Calculations on ScTaO4 [P-4m2] with SevenNet-l3i5 (machine-learned potential) yield a volume of the unit cell (Z = 1) of 64.62 Å³. With DFT (PBEsol), we obtain for Ag1 Nb1 [Cmmm] a conventional cell volume of 67.78 Å³ and a number of formula units Z of 2. Calculations on Ba2 Pb1 S3 [P-3m1] with r2SCAN meta-GGA yield a cell volume (6 atoms) of 185.5 Å³. With DFT-LDA, we obtain for Ag2 Ni3 Y1 [P6/mmm] a volume of the unit cell of 90.06 Å³ and a number of atoms in the cell of 6. Calculations on C1 Hf1 V2 [Cmcm] with r2SCAN meta-GGA yield a conventional cell volume (Z = 4) of 201.3 Å³. With HSE06 hybrid DFT, we obtain for Sn1 W1 [I4/mmm] a conventional cell volume of 162.9 Å³, a number of formula units Z of 4 and a volume per atom of 20.36 Å³. Calculations on Ag3 S3 Te1 V1 [R3m] with DFT (PBEsol) yield a conventional cell volume (hexagonal axes, 24 atoms) of 624.4 Å³. With MACE-MPA-0 (machine-learned potential), we obtain for Al2 Mn1 Ru3 [P4/mmm] (remark: not the ground state) a volume of the conventional unit cell of 80.74 Å³ and a number of formula units Z of 1. Calculations on germanium selenide [Pnma] with PET-OMAD-S (machine-learned potential) yield a unit cell volume (Z = 4) of 174.4 Å³ and a volume per atom of 21.80 Å³. Calculations on Cu5 Ta1 Ti4 [P4/mmm] with PET-OMat-S (machine-learned potential) yield a unit cell volume of 145.2 Å³ and a number of formula units Z of 1. With r2SCAN+D4, we obtain for Cr2 O8 Sr3 [R-3m] a unit-cell volume (hexagonal axes) of 536.6 Å³ and a number of atoms in the cell of 39. Calculations on Ge1 O8 Si1 Sn2 [Pm] with SevenNet-0 (machine-learned potential) yield a volume of the conventional unit cell of 128.3 Å³ and a number of atoms in the cell of 12. With DFT (PBEsol), we obtain for MoCo2Ni [I-4m2] a unit cell volume of 90.38 Å³ and a number of atoms in the cell of 8. With r2SCAN+rVV10, we obtain for Be2 Br2 Cs1 I4 Li1 [P1] a unit cell volume of 334.0 Å³ and a number of formula units Z of 1. With SevenNet-0 (machine-learned potential), we obtain for Co9 Mo1 Ta1 Ti1 [P4mm] a cell volume V of 141.7 Å³ and a number of formula units Z of 1. With DFT (PBEsol), we obtain for C2 Pb1 Si1 [P3m1] a unit-cell volume of 55.80 Å³ and a number of atoms in the cell of 4. Calculations on Ta2NbMo6 [C2/m] with r2SCAN meta-GGA yield a cell volume (18 atoms) of 293.8 Å³. With vdW-DF-cx, we obtain for O3-type sodium chromium disulfide [R-3m] a volume of the unit cell (hexagonal axes, Z = 3) of 212.1 Å³. With r2SCAN meta-GGA, we obtain for Pd9 Sb9 Ti7 [P-4n2] a unit cell volume of 1049 Å³ and a number of formula units Z of 2. With r2SCAN meta-GGA, we obtain for La2Ag3Al5 [Ibam] a unit-cell volume of 848.4 Å³ and a number of atoms in the cell of 40. Calculations on Ag7 S8 Sr4 [P3m1] with r2SCAN meta-GGA yield a unit cell volume of 439.8 Å³ and a number of formula units Z of 1. With r2SCAN+rVV10, we obtain for Cs1 Na1 S1 [P4/nmm] a unit-cell volume (6 atoms) of 177.1 Å³. Calculations on tantalum disilicide [I4/mmm] with rMS-RPBEl yield a cell volume V of 87.27 Å³ and a number of atoms in the cell of 6. With r2SCAN meta-GGA, we obtain for Ga1 Mg1 O4 Sc1 [R3m] a unit-cell volume (hexagonal axes) of 236.9 Å³ and a number of atoms in the cell of 21. With BEEF-vdW, we obtain for barium cuprate [Cmmm] a cell volume V (Z = 4) of 256.1 Å³ and a volume per atom of 16.00 Å³. Calculations on As4 Ba1 Ga2 La2 [Pc] with r2SCAN meta-GGA yield a volume of the unit cell of 1005 Å³ and a number of atoms in the cell of 36. With MACE-MPA-0 (machine-learned potential), we obtain for iron(III) niobate [Cmmm] (remark: not the ground state) a unit-cell volume of 138.5 Å³ and a number of formula units Z of 2. Calculations on Al2 Mg1 Zn2 [I4/mmm] with HSE06 hybrid DFT yield a conventional cell volume of 180.6 Å³ and a number of atoms in the cell of 10. With DFT (PBEsol), we obtain for Bi2 Ge2 Te5 [Cm] a unit-cell volume (18 atoms) of 563.7 Å³. With SevenNet-l3i5 (machine-learned potential), we obtain for Ba1 Mn1 P1 [P4/nmm] (remark: doubtful: it relaxed to a cell whose proportions differ from the given one's by over 8%) a volume of the unit cell (6 atoms) of 151.5 Å³. Calculations on Ni4 P1 [P-421c] with r2SCAN meta-GGA yield a conventional cell volume (Z = 2) of 108.3 Å³. With EAM (force field), we obtain for Au1 Pd2 Pt1 [P4/mmm] a unit cell volume of 60.83 Å³ and a number of formula units Z of 1.